CuPt-ordered InP0.5As0.5 in R3m by GFN1-xTB (tight binding) → volume of the unit cell (hexagonal axes) 326.9 Å³, number of atoms in the cell 12
monoclinic Ga3In4As3Sb4 in Cm by DFT (r2SCAN) → conventional cell volume 826.1 Å³, number of formula units Z 2, volume per atom 29.50 Å³
zinc-blende GaSb by MS2 → cell volume 227.9 Å³, number of atoms in the cell 8
Zn2CO4 in Pnma by DFT (r2SCAN) → unit cell volume (Z = 4) 262.1 Å³
RuPdNi2Si4 in Pm by PET-OMAD-S (machine-learned potential) → volume of the conventional unit cell 103.2 Å³, number of atoms in the cell 8, volume per atom 12.90 Å³
cubic ErBa2SbO6 in Fm-3m by hybrid DFT (HSE06) → unit cell volume 588.4 Å³, number of atoms in the cell 40, volume per atom 14.71 Å³
rhombohedral CdSr4Si7 in R3 by DFT (r2SCAN) → unit cell volume (hexagonal axes) 877.0 Å³, number of atoms in the cell 36, volume per atom 24.36 Å³
Cd8S5SeTe2 in Pmm2 by DFT-PBEsol → unit-cell volume 438.9 Å³, number of formula units Z 1
orthorhombic TiCuGe in Cmcm by DFT-PBE → cell volume 177.9 Å³, number of atoms in the cell 12
Li17Mg5Pd7Ge7Te4 in R3m by r2SCAN+rVV10 → cell volume (hexagonal axes) 2006 Å³, number of atoms in the cell 120
CdHg4Se3STe in C2221 by DFT-PBEsol → unit cell volume 1161 Å³, number of atoms in the cell 40
orthorhombic Sc4BCl6 in Pbam by r2SCAN+rVV10 → cell volume V 512.6 Å³, number of formula units Z 2